According to r²SCAN + spin-orbit coupling, Sr2BiScO6 [Fm-3m] has a spin splitting ΔE$_{VB}$ of 0.00 meV, a valence-band spin-splitting coefficient α of 0.00 eV Å, a spin splitting of the conduction band of 0.00 meV and a coefficient α of the linear-in-k spin splitting in the conduction band of 0.00 eV Å. At the r²SCAN + spin-orbit coupling level, NOBr [P21/c] shows a spin splitting ΔE$_{VB}$ of 0.00 meV, a valence-band spin-splitting coefficient α of 0.00 eV Å, a spin splitting of the conduction band of 0.00 meV and a coefficient α of the linear-in-k spin splitting in the conduction band of 0.00 eV Å. At the r²SCAN + spin-orbit coupling level, C$_{14}$H$_{17}$N$_3$O$_2$ [#2] shows a spin splitting ΔE$_{VB}$ of 0.00 meV, a valence-band spin-splitting coefficient α of 0.00 eV Å, a spin splitting of the conduction band of 0.00 meV and a coefficient α of the linear-in-k spin splitting in the conduction band of 0.00 eV Å. According to r²SCAN + spin-orbit coupling, Cs$_2$Ga$_3$(As$_3$O$_{10}$)(AsO$_4$)$_2$ [#15] has a spin splitting ΔE$_{VB}$ of 0.00 meV, a valence-band spin-splitting coefficient α of 0.00 eV Å, a spin splitting of the conduction band of 0.00 meV and a coefficient α of the linear-in-k spin splitting in the conduction band of 0.00 eV Å.